formula & symmetry & method & remark & result \\
\hline
HfWMn4 & P-3m1, trigonal & PBEsol & - & unit-cell volume 152.7 Å³; number of formula units Z 2 \\
Ti4InSn & P-6m2, hexagonal & r2SCAN & - & unit-cell volume (6 atoms) 109.8 Å³ \\
Pd2Pb4Bi5 & I4/mmm & optB86b-vdW & - & unit-cell volume 605.4 Å³; number of formula units Z 2; volume per atom 27.52 Å³ \\
Sr2OSe & P2_1/c, monoclinic & r²SCAN+rVV10 & - & unit-cell volume (16 atoms) 387.8 Å³ \\
Ge3Re4Se6 & Imm2 & r²SCAN+rVV10 & - & unit-cell volume 507.5 Å³; number of atoms in the cell 26; volume per atom 19.52 Å³ \\
CaCd3Zn2S6 & P3m1, trigonal & PBEsol & - & unit-cell volume (12 atoms) 283.7 Å³; volume per atom 23.64 Å³ \\
Ta4AlC3 MAX phase & - & revPBE & - & unit-cell volume (Z = 2) 207.8 Å³; volume per atom 12.99 Å³ \\
Fe2CoGe & P4/mmm, tetragonal & r2SCAN & - & unit-cell volume (4 atoms) 48.88 Å³; volume per atom 12.22 Å³ \\
MgGa2VO6 & P1, triclinic & r²SCAN+U & - & unit-cell volume 98.30 Å³; number of atoms in the cell 10 \\
Ag2CdSiSTe3 & Cm, monoclinic & TM & - & unit-cell volume 442.6 Å³; number of atoms in the cell 16 \\
MgSiO3 (magnesium metasilicate) & C2/m, monoclinic & PET-OMAD-S+D3(BJ) (machine-learned potential) & - & unit-cell volume (20 atoms) 196.5 Å³; volume per atom 9.823 Å³ \\
HgCl & I4/mmm & rVV10 & - & unit-cell volume (8 atoms) 222.4 Å³ \\
Pd3CuAu2 & Cmmm, orthorhombic & r2SCAN & - & unit-cell volume (Z = 4) 365.8 Å³; volume per atom 15.24 Å³ \\
BeCd2Se3 & P3m1, trigonal & PBEsol & - & unit-cell volume 290.3 Å³; number of atoms in the cell 12 \\
TaNb3Sb4 & C2, monoclinic & MACE-MPA-0 (machine-learned potential) & - & unit-cell volume 344.4 Å³; number of formula units Z 2 \\
Hf2WS2Se4 & P3m1, trigonal & rev-vdW-DF2 & - & unit-cell volume (9 atoms) 200.3 Å³ \\
CaHfWO6 & P-31c, trigonal & r2SCAN & - & unit-cell volume 240.5 Å³; number of formula units Z 2 \\
Fe6C3N2 & R-3m, rhombohedral & PBEsol & - & unit-cell volume (hexagonal axes) 293.5 Å³; number of atoms in the cell 33; volume per atom 8.894 Å³ \\
Ba2AuCu & Amm2 & PBEsol & - & unit-cell volume 250.9 Å³; number of atoms in the cell 8 \\
SrPu(PO4)2 & C2/m, monoclinic & r2SCAN & - & unit-cell volume (Z = 2) 340.8 Å³ \\
In2Cr2Ti7N8 & P-3m1 & r2SCAN & - & unit-cell volume (Z = 1) 210.0 Å³; volume per atom 11.05 Å³ \\
GeSiO4 & Imm2 & SevenNet-0+D3(BJ) (machine-learned potential) & - & unit-cell volume 449.8 Å³; number of atoms in the cell 24 \\
Ag2Al & P4/nmm, tetragonal & EAM (force field) & - & unit-cell volume 101.0 Å³; number of formula units Z 2 \\
Ca3In6BiSb2 & C2/m, monoclinic & HISS & - & unit-cell volume (24 atoms) 661.4 Å³ \\
Mo3Se5Te & Cm & GFN1-xTB (tight binding) & doubtful: it relaxed to a cell whose proportions differ from the given one's by over 8% & unit-cell volume 361.3 Å³; number of atoms in the cell 18 \\
MnIr3 & P6_3/mmc, hexagonal & PBEsol & not the ground state & unit-cell volume 106.9 Å³; number of atoms in the cell 8 \\
BeZn2SeTe2 & Imm2 & r²SCAN-L & - & unit-cell volume 294.0 Å³; number of atoms in the cell 12 \\
TaTiRh4Al6 & I4/mmm, tetragonal & MACE-MPA-0 (machine-learned potential) & - & unit-cell volume (24 atoms) 348.2 Å³ \\
rhombohedral neodymium oxide fluoride & - & vdW-DF3-opt2 & - & unit-cell volume (hexagonal axes) 267.8 Å³; number of atoms in the cell 18 \\
α′-digallium trisulfide & Cc, monoclinic & r2SCAN & - & unit-cell volume 440.4 Å³; number of formula units Z 4 \\
TiAlN2 & I-42d, tetragonal & PET-OMAD-S (machine-learned potential) & - & unit-cell volume (16 atoms) 179.8 Å³ \\
FeSi-type PtAl & - & EAM (force field) & - & unit-cell volume (8 atoms) 122.4 Å³ \\